Simulation summary

Sr2CuReO6 [C2/m]
functional: DFT (r2SCAN)
energy above hull: 50 meV/atom
cohesive energy: 5.45 eV/atom
density: 6.89 g/cm³
formation energy with spin-orbit coupling: -2.233 eV/atom

cubic O8Sr6Zr [Fm-3m, No. 225], [111] axis strained uniaxially by +4.5%
functional: DFT (LDA)
theoretical band gap: 3.4 eV

tetragonal Cr5S8Zn [I-4m2, No. 119]
functional: DFT (r2SCAN)
rms displacement along one axis at 298 K (Zn): 0.090 Å
rms displacement along one axis at 298 K (Cr): 0.080 Å
rms displacement along one axis at 298 K (S): 0.080 Å

beta-silicon nitride, Si antisite on the N site complexed with a B atom occupying a Si lattice site
functional: hybrid DFT (HSE06)
remark: B_Si–Si_N(-2) can rearrange into a lower defect; B_Si–Si_N can rearrange into a lower defect
net spin moment (charge -2): 0 μB

wurtzite gallium nitride [P63mc, No. 186], vacancy-assisted diffusion of substitutional Be on Ga sites, -4 charge state
functional: hybrid DFT (HSE06)
remark: The guest and the vacancy have formal charges of one sign, so they may repel, and be kept together only by the definition
migration barrier (within the (0 0 1) plane): 2.02 eV
top of the highest hop in which the guest moves: 2.02 eV

MgGeSb2 [I-42d], at 300 K
functional: r2SCAN+rVV10
lattice thermal conductivity (a): 8.0 W/(m K)
lattice thermal conductivity (b): 8.0 W/(m K)
lattice thermal conductivity (c): 8.1 W/(m K)

monoclinic FeGe2Hf2 [C2/m, No. 12]
functional: DFT (r2SCAN)
sizes of spin moments (with spin-orbit coupling, Fe): 2.05 μB

monoclinic Li3Mn2N6YZr2 [Pc, No. 7]
functional: DFT (r2SCAN)
shear modulus: 71 GPa
Young's modulus: 183 GPa